Compound, Space group, System, Functional, Result
Ba3GaN3, P63/m, (0001) surface, r²SCAN, meta-GGA (r2SCAN) adsorption energy for *H -0.69 eV
Y₂Fe₅Ni₃B₂(0001) slab, "P6mm, #183", -, r²SCAN, meta-GGA (r2SCAN) adsorption energy for *H -0.96 eV; meta-GGA (r2SCAN) adsorption energy for *Cl -2.57 eV; r2SCAN-calculated ΔΔE_ads(H − Cl) 1.61 eV